[DFT-PBEsol] MgHgZnTe3 (space group P3m1): formation energy = -0.4 eV per atom
[PBEsol with the coupling to phonons] Rh2BH (space group P63/mmc): Sommerfeld coefficient γ = 8.29 mJ/(mol K²)